DFT results

## monoclinic lithium neptunium fluoride LiNpF$_5$ (C2/c, monoclinic)
hybrid DFT (HSE06) results
theoretical E$_g$ (direct): 4.15 eV

## TlBiS2 (R-3m), on the r2SCAN+rVV10 structure
r2SCANh results
theoretical E$_g$ (direct): 1.00 eV
experiment: band gap = 0.4 eV

## monoclinic magnesium iron tungsten nitride MgFeW$_2$N$_4$ (P2$_1$/m, monoclinic)
hybrid DFT (HSE06) results
theoretical E$_g$ (direct): 0.83 eV

## Cs13Nb2In6As10 (P-1)
hybrid DFT (HSE06) results
theoretical E$_g$ (direct): 0.70 eV

## KCdAs (P4/nmm)
r2SCAN+rVV10 results
theoretical E$_g$ (direct): 0.67 eV

## zinc-blende HgSe (F-43m)
r2SCAN0 results
theoretical E$_g$ (direct): 0.53 eV
experiment: band gap = 0.0 eV (zero-gap material)

## monoclinic sodium cerium neptunium sulfide Na$_2$CeNp$_2$S$_6$ (C2/m, monoclinic)
r2SCAN+rVV10 results
theoretical E$_g$ (direct): 0.26 eV

## monoclinic potassium cerium plutonium selenide K$_3$Ce$_2$PuSe$_6$ (C2/m, monoclinic)
r2SCAN+rVV10 results
theoretical E$_g$ (direct): 0.41 eV
theoretical band gap in the presence of spin-orbit coupling: 0.49 eV